Calculations on tetragonal FrRbK2OBr2 in No. 107 with LDA yield a volume of the conventional unit cell of 444.7 Å³ and a number of formula units Z of 2.